Simulation summary

DFT-r2SCAN predicts that Ca3Au2Ga [P4/mmm] has a volume-normalized absorption cross section of a small nanosphere in water (400–700 nm) of 38 μm²/μm³ and a volume-normalized absorption cross section of a small nanosphere in water (700–1350 nm) of 3.8 μm²/μm³.

DFT-r2SCAN predicts that L21 InCu2Tb has a volume-normalized absorption cross section of a small nanosphere in water (400–700 nm) of 17 μm²/μm³ and a volume-normalized absorption cross section of a small nanosphere in water (700–1350 nm) of 6.9 μm²/μm³.

DFT-r2SCAN gives CuAuZn$_2$ [I4/mmm] a volume-normalized absorption cross section of a small nanosphere in water (400–700 nm) of 22 μm²/μm³ and a volume-normalized absorption cross section of a small nanosphere in water (700–1350 nm) of 1.0 μm²/μm³.

DFT-r2SCAN predicts that ScCoAl2 [Cmcm] has a volume-normalized absorption cross section of a small nanosphere in water (400–700 nm) of 17 μm²/μm³ and a volume-normalized absorption cross section of a small nanosphere in water (700–1350 nm) of 5.8 μm²/μm³.

DFT-r2SCAN predicts that epsilon-Fe$_2$C [P$\bar{3}$1m] has a volume-normalized absorption cross section of a small nanosphere in water (400–700 nm) of 14 μm²/μm³ and a volume-normalized absorption cross section of a small nanosphere in water (700–1350 nm) of 5.4 μm²/μm³.

DFT-r2SCAN predicts that Sc$_2$Cu$_4$Ga$_3$Al [P$\bar{4}$m2] has a volume-normalized absorption cross section of a small nanosphere in water (400–700 nm) of 19 μm²/μm³ and a volume-normalized absorption cross section of a small nanosphere in water (700–1350 nm) of 5.4 μm²/μm³.

DFT-r2SCAN predicts that TlAg$_6$O$_8$(NO$_3$) [Fmm2] has a volume-normalized absorption cross section of a small nanosphere in water (400–700 nm) of 17 μm²/μm³ and a volume-normalized absorption cross section of a small nanosphere in water (700–1350 nm) of 12 μm²/μm³.

DFT-r2SCAN predicts that C15 ZrCo2 [Fd-3m] has a volume-normalized absorption cross section of a small nanosphere in water (400–700 nm) of 10 μm²/μm³ and a volume-normalized absorption cross section of a small nanosphere in water (700–1350 nm) of 3.4 μm²/μm³.

DFT-r2SCAN predicts that BaAg$_6$Ga$_2$ [P4/mmm] has a volume-normalized absorption cross section of a small nanosphere in water (400–700 nm) of 21 μm²/μm³ and a volume-normalized absorption cross section of a small nanosphere in water (700–1350 nm) of 4.8 μm²/μm³.

DFT-r2SCAN gives Zr$_3$Rh$_5$Si$_2$ [P4/mbm] a volume-normalized absorption cross section of a small nanosphere in water (400–700 nm) of 11 μm²/μm³ and a volume-normalized absorption cross section of a small nanosphere in water (700–1350 nm) of 5.7 μm²/μm³.

DFT-r2SCAN predicts that Ti5Si3 [P63/mcm] has a volume-normalized absorption cross section of a small nanosphere in water (400–700 nm) of 16 μm²/μm³ and a volume-normalized absorption cross section of a small nanosphere in water (700–1350 nm) of 4.1 μm²/μm³.

DFT-r2SCAN gives TaVP [P-62m] a volume-normalized absorption cross section of a small nanosphere in water (400–700 nm) of 9.5 μm²/μm³ and a volume-normalized absorption cross section of a small nanosphere in water (700–1350 nm) of 3.0 μm²/μm³.

r2SCAN+rVV10 gives La4GaSbN [Cmcm] a volume-normalized absorption cross section of a small nanosphere in water (400–700 nm) of 20 μm²/μm³ and a volume-normalized absorption cross section of a small nanosphere in water (700–1350 nm) of 8.0 μm²/μm³.

DFT-r2SCAN gives Zr$_2$Ni$_2$Cu$_2$GaAl [P$\bar{4}$m2] a volume-normalized absorption cross section of a small nanosphere in water (400–700 nm) of 12 μm²/μm³ and a volume-normalized absorption cross section of a small nanosphere in water (700–1350 nm) of 5.6 μm²/μm³.

DFT-r2SCAN gives Ca$_3$Pd$_8$Cu [R3m] a volume-normalized absorption cross section of a small nanosphere in water (400–700 nm) of 22 μm²/μm³ and a volume-normalized absorption cross section of a small nanosphere in water (700–1350 nm) of 4.9 μm²/μm³.

DFT-r2SCAN predicts that BaLaIr$_4$Ge$_4$ [P4/mmm] has a volume-normalized absorption cross section of a small nanosphere in water (400–700 nm) of 15 μm²/μm³ and a volume-normalized absorption cross section of a small nanosphere in water (700–1350 nm) of 6.3 μm²/μm³.